Simulation summary

r2SCAN+rVV10 gives orthorhombic Cs$_{2}$AgNbS$_{4}$ (cesium silver niobium sulfide) [Fddd, #70] a cell volume V of 2000 Å³, a number of formula units Z of 8 and a volume per atom of 31.25 Å³. vdW-DF-cx predicts that rhombohedral RbClO$_{3}$ (rubidium chlorate) [R3m, #160] has a unit cell volume (hexagonal axes, 15 atoms) of 261.1 Å³ and a volume per atom of 17.41 Å³. BLYP gives orthorhombic KLi$_{2}$F$_{3}$ (potassium lithium fluoride) [Immm, #71] a cell volume V (12 atoms) of 147.3 Å³ and a volume per atom of 12.28 Å³. r2SCAN meta-GGA predicts that monoclinic Mg$_{2}$Be$_{2}$Zn$_{3}$S$_{7}$ (magnesium beryllium zinc sulfide) [Cm, #8] has a unit-cell volume of 525.6 Å³ and a number of formula units Z of 2. r2SCAN+D3(BJ) predicts that orthorhombic O (oxygen) [Cmme, #67] has a conventional cell volume of 94.32 Å³ and a number of atoms in the cell of 8. r2SCAN meta-GGA gives monoclinic ordered Ca$_{2}$CdAs$_{0.5}$P$_{1.5}$ [Cm, #8] a unit-cell volume of 484.4 Å³ and a number of atoms in the cell of 20. GGA-PBEsol gives RuNiGeSi [Pm] a unit cell volume of 106.2 Å³ and a number of atoms in the cell of 8. GGA-PBEsol predicts that CuNi3Al6 [Amm2] has a unit-cell volume (Z = 2) of 254.6 Å³ and a volume per atom of 12.73 Å³. r2SCAN meta-GGA gives Pt3In2 [P63/mmc] a cell volume V (Z = 4) of 378.5 Å³. r2SCAN meta-GGA gives Mn6FePtGe [Pm] a unit cell volume (18 atoms) of 251.8 Å³ and a volume per atom of 13.99 Å³. MACE-MPA-0 (machine-learned potential) predicts that SiGe [P-6m2] has a unit-cell volume of 87.35 Å³, a number of atoms in the cell of 4 and a volume per atom of 21.84 Å³. PET-OMat-S (machine-learned potential) gives tetragonal V-Cu-Zn compound VCuZn$_{2}$ [P4/mmm, #123] (remark: not the ground state) a unit cell volume (4 atoms) of 54.87 Å³. PET-OMat-S (machine-learned potential) gives tetragonal Cu$_{2}$ZnGeSe$_{4}$ (CZGeSe) [I$\bar{4}$, #82] a volume of the unit cell of 360.7 Å³ and a number of formula units Z of 2. r2SCAN+U gives tetragonal NaTl$_{2}$MnF$_{6}$ (sodium thallium manganese fluoride) [I4/mmm, #139] a volume of the conventional unit cell of 302.6 Å³, a number of atoms in the cell of 20 and a volume per atom of 15.13 Å³. PET-MAD-S 1.6 (machine-learned potential) predicts that rhombohedral Si$_{3}$Ge$_{5}$ [R3m, #160] has a conventional cell volume (hexagonal axes) of 522.9 Å³, a number of formula units Z of 3 and a volume per atom of 21.79 Å³. MACE-MPA-0 (machine-learned potential) predicts that Pb3GaPO7 [P63mc] has a conventional cell volume (Z = 2) of 418.2 Å³.